Simulation summary

Within r²SCAN, SrBiRuO6 in P-31m is found to have a calculated least direct gap of 1.16 eV.
Ba$_2$HOI in Cmme, no. 67 was studied in r²SCAN+rVV10, where its calculated band gap equals 3.61 eV.
Pb$_2$S$_4$O$_{10}$ in C2, no. 5 was studied in PBE, where its density equals 4.34 g/cm³, its energy above competing phases equals 50 meV/atom and its cohesive energy equals 4.31 eV/atom.
Within r²SCAN+U, Ni$_5$F$_{12}$ in C2/m, no. 12 (remark: the magnetic order is undecided) is found to have a net moment of 0.00 μB/atom.
When PbSe (Fm-3m) is measured, the surface electron affinity is 4.2 eV. The (001) surface of rock-salt PbSe in Fm-3m (15.5 Å film) was studied in LDA, where its surface electron affinity equals 4.07 eV.
Within r²SCAN, Be$_2$CuPd in Fm-3m, no. 225 is found to have a density of 7.47 g/cm³, an energy above competing phases of 21 meV/atom, a cohesive energy of 4.22 eV/atom and a states at Fermi level of 0.29 per eV per atom.
Within PET-OMat-S (machine-learned potential), CaCP2 in R-3m is found to have a shear modulus (Hill average) of 6.02 GPa, a Young's modulus (Hill average) of 16.91 GPa, an elastic constant C11 of 36.56 GPa, an elastic constant C12 of 18.92 GPa, an elastic constant C13 of 26.42 GPa and an elastic constant C33 of 59.34 GPa.
HfWN$_2$ in P-6m2, no. 187 (on the lattice of WMoN2) was studied in PBE, where its density of states within about 0.2 eV of the Fermi level equals 0.178 states/eV per atom and its mean Fermi velocity equals 2.903 10⁵ m/s.